r2SCAN+rVV10 run on TiSeCl in P21/m finished: net magnetic moment = 0.00 μB/formula unit
r2SCAN+rVV10 run on orthorhombic copper germanate in Pmma, no. 51 (remark: in its own antiferromagnetic order) finished: net magnetic moment = 0.00 μB/formula unit
PBE+D2 run on VSeTe in P-3m1, no. 164 (remark: another spin order may be lower) finished: net magnetic moment = 0.86 μB/formula unit
r2SCAN+rVV10 run on Co2FeRuS5 in I-4, no. 82 (remark: the magnetic order is undecided) finished: net magnetic moment = 0.61 μB/formula unit
DFT-HSE06 run on SrCd(O2)2 in I41/a, no. 88 finished: net magnetic moment = 0.00 μB/formula unit
r2SCAN+rVV10 run on barium tantalum oxynitride in Pmc21, no. 26 finished: net magnetic moment = 0.00 μB/formula unit
DFT-r2SCAN run on NiIr2Pt in Pmm2 finished: net magnetic moment = 0.71 μB/formula unit
DFT-r2SCAN run on Sc6Ga2B in Fm-3m, no. 225 finished: net magnetic moment = 0.00 μB/formula unit